[MACE-MPA-0 (machine-learned potential)] LuSc2AlO6 (R3): cell volume per atom = 11.5 Å3/atom
[r²SCAN+rVV10] trigonal PtBa₂ (P3̄m1): Fermi-level DOS projected onto Ba 5d orbitals (per eV per Ba atom) = 0.44, Fermi-level DOS projected onto Pt 5d orbitals (per eV per Pt atom) = 0.031
[r²SCAN] cubic NiV₃ (Pm3̄n): net spin moment = 0.00 μB per atom
[r²SCAN+D3(BJ)] rhombohedral Te₂As₂S (R3̄m): electron effective mass m* = 0.11 m_e